Calculated properties

crystal  symmetry  functional  result
magnesium telluride  Pmmn  PET-OMat-S (machine-learned potential)  unit-cell volume (Z = 6) 446.1 Å³
MoZnSb  I4mm  PBEsol  unit-cell volume 100.5 Å³; number of atoms in the cell 6
lithium aluminum diselenide  Pna2₁  r2SCAN  unit-cell volume (Z = 4) 372.5 Å³
Si₂B₃O₄N₃  P1  r2SCAN  unit-cell volume 676.8 Å³; number of formula units Z 5
Ti₂Nb₃Ru₅  P4/mmm  HISS  unit-cell volume 148.9 Å³; number of formula units Z 1
BaAgBi  P63/mmc  PBEsol  unit-cell volume 191.3 Å³; number of atoms in the cell 6
rock-salt YSb  Fm-3m  vdW-DF2  unit-cell volume 257.2 Å³; number of atoms in the cell 8; volume per atom 32.15 Å³
HfTi12  P63/m  r2SCAN  unit-cell volume (26 atoms) 460.2 Å³
BaPd₂SnSb  P4/nmm  r2SCAN  unit-cell volume (Z = 2) 243.5 Å³; volume per atom 24.35 Å³
Mg2CdAsCl3  P4/mmm  PET-OMAD-S (machine-learned potential)  unit-cell volume 153.0 Å³; number of formula units Z 1
holmium manganite  P6₃cm  r2SCAN+U, at 300 K with vibrations  unit-cell volume (Z = 6) 372.0 Å³
RbK₂DyV₂O₈  P-3m1  r2SCAN  unit-cell volume (Z = 1) 232.8 Å³
PtCoO₂  R-3m  PBEsol  unit-cell volume (hexagonal axes, Z = 3) 120.9 Å³
Rb₂UPoO₆  Fm-3m  r2SCAN  unit-cell volume 652.0 Å³; number of formula units Z 4
PtSnTe  Pca2₁  r2SCAN  unit-cell volume 280.4 Å³; number of formula units Z 4
TaSn3S6Se2  Pm  rVV10  unit-cell volume 291.2 Å³; number of formula units Z 1
krypton  Im-3m  HSE06+D3  unit-cell volume 112.9 Å³; number of atoms in the cell 2
Hf₂Sn  Cmcm  PBEsol  unit-cell volume 249.3 Å³; number of atoms in the cell 12
Sr₂Ca₂SiGe  Pmn2₁  PET-MAD-S 1.6 (machine-learned potential)  unit-cell volume 364.0 Å³; number of formula units Z 2
Sc4O  Cmce  MACE-MPA-0 (machine-learned potential)  unit-cell volume 387.8 Å³; number of atoms in the cell 20; volume per atom 19.39 Å³
Cr2Pt9Ge  P4/mmm  r2SCAN  unit-cell volume (Z = 1) 179.3 Å³; volume per atom 14.94 Å³
rubidium pertechnetate  Pbcn  r2SCAN+rVV10  unit-cell volume (24 atoms) 453.6 Å³; volume per atom 18.90 Å³
cadmium tin diarsenide  P-4m2  revTPSS  unit-cell volume 113.7 Å³; number of atoms in the cell 4; volume per atom 28.43 Å³
Al₂GaP₂As  P3m1  PBE  unit-cell volume (6 atoms) 130.5 Å³